When PdAu₂Ga₄ [C2/m] is calculated with r2SCAN meta-GGA, the spectral reflectance R(λ) at 450 nm is 61 %, the spectral reflectance R(λ) at 550 nm is 64 %, the spectral reflectance R(λ) at 633 nm is 70 % and the spectral reflectance R(λ) at 650 nm is 70 %.
We ran r2SCAN meta-GGA on Sc₆Cu₅Ag [Cmmm] and found that its spectral reflectance R(λ) at 450 nm is 30 %, its spectral reflectance R(λ) at 550 nm is 37 %, its spectral reflectance R(λ) at 633 nm is 47 % and its spectral reflectance R(λ) at 650 nm is 49 %.
We ran r2SCAN meta-GGA on Pd₄Pt₂Au₃ [C2/m] and found that its spectral reflectance R(λ) at 450 nm is 61 %, its spectral reflectance R(λ) at 550 nm is 66 %, its spectral reflectance R(λ) at 633 nm is 69 % and its spectral reflectance R(λ) at 650 nm is 70 %.
When Mg₄In₇Bi [C2/m] is calculated with r2SCAN meta-GGA, the spectral reflectance R(λ) at 450 nm is 85 %, the spectral reflectance R(λ) at 550 nm is 83 %, the spectral reflectance R(λ) at 633 nm is 84 % and the spectral reflectance R(λ) at 650 nm is 84 %.